{"compound": "Ba6TeSe4", "space_group": "Cmcm", "method": "r²SCAN+rVV10", "unit cell volume [Å³]": 1709, "number of formula units Z": 4}
{"compound": "PtBiS", "space_group": "P2_13", "method": "GGA-PBEsol", "cell volume V [Å³]": 248.7, "number of atoms in the cell": 12, "volume per atom [Å³]": 20.72}
{"compound": "Cd4SSe3", "space_group": "Pmn2_1", "method": "vdW-DF-C09", "volume of the conventional unit cell [Å³]": 442.0, "number of formula units Z": 2}
{"compound": "CdZn3S2Te2", "space_group": "Pm", "method": "B1WC", "volume of the unit cell [Å³]": 197.6, "number of formula units Z": 1, "volume per atom [Å³]": 24.70}
{"compound": "MgHg2Zn3Se6", "space_group": "P3m1", "method": "r²SCAN", "unit cell volume (12 atoms) [Å³]": 306.0, "volume per atom [Å³]": 25.50}
{"compound": "AlB2-type ZrB2", "space_group": "P6/mmm", "method": "PET-OMAD-S (machine-learned potential)", "unit cell volume (3 atoms) [Å³]": 30.23}
{"compound": "MgCu2SiTe4", "space_group": "I-4", "method": "GGA-PBEsol", "volume of the unit cell [Å³]": 436.3, "number of atoms in the cell": 16}
{"compound": "InGaAl2O6", "space_group": "R3", "method": "vdW-DF-cx", "unit cell volume (hexagonal axes) [Å³]": 301.0, "number of formula units Z": 3}
{"compound": "Ca4Pt", "space_group": "Pm-3m", "method": "HSE", "cell volume V (5 atoms) [Å³]": 184.8}
{"compound": "Ca2Ni9O13", "space_group": "C2/m", "method": "r²SCAN+U", "volume of the unit cell (Z = 2) [Å³]": 468.5}
{"compound": "CsEr2Ag3Te5", "space_group": "Cmcm", "method": "r²SCAN+rVV10", "volume of the unit cell [Å³]": 1343, "number of atoms in the cell": 44}
{"compound": "CdMg3ZnTe5", "space_group": "Pm", "method": "PET-OMat-S (machine-learned potential)", "unit-cell volume (20 atoms) [Å³]": 677.7}